DFT results

EAM (force field) gives AgAl (P3m1) (remark: doubtful: it relaxed to a cell whose proportions differ from the given one's by over 8%) a cell volume V of 67.46 Å³ and a number of atoms in the cell of 4. PET-OMat-S+D3(BJ) (machine-learned potential) predicts that indium gallium aluminum antimonide (InGa5Al2Sb8) (Cm, No. 8) has a cell volume V (32 atoms) of 949.5 Å³ and a volume per atom of 29.67 Å³. r²SCAN predicts that LiLu3O5 (P-1) has a cell volume V of 697.7 Å³, a number of atoms in the cell of 54 and a volume per atom of 12.92 Å³. PET-MAD-S 1.6 (machine-learned potential) gives 27R-silicon carbide a cell volume V (hexagonal axes, 54 atoms) of 559.2 Å³ and a volume per atom of 10.35 Å³. HSE gives YAu2 (I4/mmm) a cell volume V (6 atoms) of 125.6 Å³. r2SCAN+rVV10 predicts that magnesium tin antimonide (MgSn2Sb2) (C2, No. 5) has a cell volume V (60 atoms) of 2064 Å³. EAM (force field) predicts that Co3NiPd4 (R-3m) has a cell volume V (hexagonal axes) of 317.0 Å³ and a number of atoms in the cell of 24. r²SCAN predicts that rubidium ruthenium iridium arsenide (RbRuIrAs2) (I-4m2, No. 119) has a cell volume V (Z = 2) of 229.5 Å³. GGA-PBE gives hafnium titanium germanide (HfTiGe2) (Amm2, No. 38) a cell volume V of 141.4 Å³ and a number of formula units Z of 2. MACE-MPA-0 (machine-learned potential) gives PbGe2S3 (Immm, No. 71) a cell volume V (Z = 2) of 271.0 Å³ and a volume per atom of 22.59 Å³. r²SCAN predicts that SnSi2As4 (P-42m) has a cell volume V (7 atoms) of 167.1 Å³. r²SCAN gives HgZnSe2 (P3m1) a cell volume V of 208.1 Å³ and a number of atoms in the cell of 8. r2SCAN+rVV10 gives NaTl2GaSb2 (Ibam) a cell volume V of 692.4 Å³ and a number of formula units Z of 4. rVV10 predicts that HfZrVSe6 (R3) has a cell volume V (hexagonal axes, Z = 3) of 652.5 Å³. r²SCAN gives intermetallic Sr2Cu5Zn5 (Pmmm, No. 47) a cell volume V (12 atoms) of 203.2 Å³ and a volume per atom of 16.93 Å³. LDA predicts that cuprite cuprous oxide has a cell volume V of 72.51 Å³ and a number of atoms in the cell of 6. GGA-PBEsol predicts that CdSnO3 (R3c) has a cell volume V (hexagonal axes, 30 atoms) of 372.5 Å³ and a volume per atom of 12.42 Å³. r²SCAN predicts that Cu2GaBS4 (I-4, No. 82) has a cell volume V (16 atoms) of 260.0 Å³. rVV10 predicts that TiNbNi2Zn2 (P-3m1) has a cell volume V (6 atoms) of 84.08 Å³ and a volume per atom of 14.01 Å³. r²SCAN gives lanthanum rhodium telluride (La3Rh3Te4) (I-43d, No. 220) a cell volume V (Z = 4) of 990.4 Å³. r²SCAN gives Lu6MnAs2 (P-62m) a cell volume V (9 atoms) of 210.2 Å³ and a volume per atom of 23.36 Å³. rev-vdW-DF2 gives indium gallium telluride (InGaTe3) (Cmc2_1, No. 36) a cell volume V (20 atoms) of 648.7 Å³. r²SCAN predicts that NiRhAs (P4mm) has a cell volume V of 326.6 Å³ and a number of atoms in the cell of 24. MS-B86bl gives intermetallic AuCu4 (I4/m, No. 87) a cell volume V (10 atoms) of 126.3 Å³.